monoclinic Ra4Au3 in C2/m, monoclinic by DFT (r2SCAN) => resistivity–mean free path product along the worst axis 46.2 ×10⁻¹⁶ Ω m²
hexagonal Fe7C3 by DFT (r2SCAN) => resistivity–mean free path product along the worst axis 20.5 ×10⁻¹⁶ Ω m², current spin polarization 12 %
monoclinic Sr2PdGe2 in C2/m, monoclinic by DFT (r2SCAN) => resistivity–mean free path product along the worst axis 108 ×10⁻¹⁶ Ω m²
tetragonal BaRuInP in P4/nmm, tetragonal by r2SCAN+rVV10 => resistivity–mean free path product along the worst axis 179 ×10⁻¹⁶ Ω m²
Y3Mg3Ir2Pd in P-62m by DFT (r2SCAN) => resistivity–mean free path product along the worst axis 26.0 ×10⁻¹⁶ Ω m²
hexagonal MnRhGa in P6_3/mmc, hexagonal by DFT (r2SCAN) => resistivity–mean free path product along the worst axis 19.2 ×10⁻¹⁶ Ω m², current spin polarization -7 %
Hf2In4Ga in P4/mbm by DFT (r2SCAN) => resistivity–mean free path product along the worst axis 51.0 ×10⁻¹⁶ Ω m²
hexagonal Er5Si3C in P6_3/mcm, hexagonal by DFT (r2SCAN) => resistivity–mean free path product along the worst axis 54.4 ×10⁻¹⁶ Ω m²
Ce2PaO6 in P-3m1 by DFT (r2SCAN) => resistivity–mean free path product along the worst axis 718 ×10⁻¹⁶ Ω m², current spin polarization 100 %
tetragonal Sr8P5Se in I-4, tetragonal by r2SCAN+rVV10 => resistivity–mean free path product along the worst axis 51.9 ×10⁻¹⁶ Ω m²
hexagonal MgRh6Si4 in P-6m2, hexagonal by DFT (r2SCAN) => resistivity–mean free path product along the worst axis 21.5 ×10⁻¹⁶ Ω m²
monoclinic Pd8Bi2Se in C2/m, monoclinic by DFT (r2SCAN) => resistivity–mean free path product along the worst axis 30.3 ×10⁻¹⁶ Ω m²
orthorhombic RhIrGe2 in Pmn2_1, orthorhombic by DFT (r2SCAN) => resistivity–mean free path product along the worst axis 24.5 ×10⁻¹⁶ Ω m²
tetragonal Mn2Rh9Zn in P4/mmm, tetragonal by DFT (r2SCAN) => resistivity–mean free path product along the worst axis 10.3 ×10⁻¹⁶ Ω m²
tetragonal SrSc4Au5 in P4/mmm, tetragonal by DFT (r2SCAN) => resistivity–mean free path product along the worst axis 34.1 ×10⁻¹⁶ Ω m²
orthorhombic La3Ir4Ge4 in Immm, orthorhombic by DFT (r2SCAN) => resistivity–mean free path product along the worst axis 47.5 ×10⁻¹⁶ Ω m²
Mg5Cu4Zn in P4/mmm by DFT (r2SCAN) => resistivity–mean free path product along the worst axis 11.0 ×10⁻¹⁶ Ω m²
rhombohedral Ti4MoC5 in R-3m, rhombohedral by DFT (r2SCAN) => resistivity–mean free path product along the worst axis 24.0 ×10⁻¹⁶ Ω m²
Ca3ScIn12 in P4/mmm by DFT (r2SCAN) => resistivity–mean free path product along the worst axis 14.6 ×10⁻¹⁶ Ω m²
rhombohedral PbTc2O6 in R-3m, rhombohedral by DFT (r2SCAN) => resistivity–mean free path product along the worst axis 297 ×10⁻¹⁶ Ω m²
tetragonal Mo2Ru5AlB2 in P4/mbm, tetragonal by DFT (r2SCAN) => resistivity–mean free path product along the worst axis 90.2 ×10⁻¹⁶ Ω m²
tetragonal NbRu2Pd in P4/mmm, tetragonal by DFT (r2SCAN) => resistivity–mean free path product along the worst axis 9.07 ×10⁻¹⁶ Ω m²
rhombohedral ZnGeAs2 in R3m, rhombohedral by DFT (r2SCAN) => resistivity–mean free path product along the worst axis 122 ×10⁻¹⁶ Ω m²
NiPd6Sb in C2/m by DFT (r2SCAN) => resistivity–mean free path product along the worst axis 19.7 ×10⁻¹⁶ Ω m², current spin polarization 30 %